DFT results

formula  symmetry  system  functional  remark  γ_surf [J m⁻²]
(001) Tl5NdS4 surface  #12  -  r2SCAN meta-GGA  may be polar  0.2
(010) Pb8RhTi15O39F surface  #8  -  r2SCAN meta-GGA  -  1.7
(10-10) CePd2Ga3 surface  #191  -  r2SCAN meta-GGA  -  1.1
(131) Mn5Al surface  #65  -  r2SCAN meta-GGA  -  1.6
(01-13) La2Tc3O9 surface  #165  -  r2SCAN meta-GGA  may be polar  1.4
(221) CsCl-type ScCu surface  -  -  r2SCAN+rVV10  -  1.7
(101) La2O2Te surface  #139  La termination above O  r2SCAN meta-GGA  -  0.9
Rb2CoCl4  Pnma  (001) surface, ending in Rb over 2 Cl, pattern: 2 of 2 that end so  r2SCAN+U+rVV10  -  0.2
(211) Ba4As2Te surface  #122  -  r2SCAN+rVV10  perhaps lowered by a distortion  0.7
Pd3Se8  R-3  (12-32) surface  r2SCAN meta-GGA  -  0.4
(10-10) Y3Ir2AgIn3 surface  #189  d_slab = 6.6 Å  GGA-PBEsol  -  1.5
Sr3Rh(CN)3  P63/m  (0001) surface  r2SCAN meta-GGA  -  0.7
CoNiSi4  Pmmn  (100) surface, 7.5 Å film  PET-OMat-S (machine-learned potential)  -  1.5
(410) BaMgSb2 surface  #62  -  r2SCAN+rVV10  -  0.6
(011) Mg5Al2 surface  #72  -  r2SCAN meta-GGA  -  0.8
(0001) NiCu2Sn4 surface  #166  d_slab = 8.8 Å  HSE06 hybrid DFT  doubtful: it includes the strain energy of another functional's geometry  0.8